Calculated properties

According to LDA, VB (Fm-3m) has a unit cell volume (Z = 4) of 74.66 Å³.
At the r2SCAN level, Ti₂PdNi₃Al₂ (P-4m2, no. 115) shows a unit cell volume of 105.2 Å³ and a number of formula units Z of 1.
At the rev-vdW-DF2 level, TlIF (C2/m, no. 12) shows a unit cell volume (Z = 8) of 725.0 Å³.
At the PBEsol level, LiCN (Pmmn, no. 59) shows a cell volume V of 68.52 Å³, a number of atoms in the cell of 6 and a volume per atom of 11.42 Å³.
According to r2SCAN, Sr₂CdRhO₆ (P2₁/c, no. 14) has a cell volume V of 268.8 Å³ and a number of formula units Z of 2.
At the r2SCAN+U+rVV10 level, Bi2MnFeO6 (Pc) shows a cell volume (20 atoms) of 248.2 Å³.
At the PBEsol level, RbMg₂Zn₂As₃ (P-4m2, no. 115) shows a unit cell volume (Z = 1) of 188.0 Å³ and a volume per atom of 23.50 Å³.
At the PET-OMAD-S (machine-learned potential) level, B₃NP₂ (Imm2, no. 44) shows a cell volume (Z = 2) of 114.2 Å³.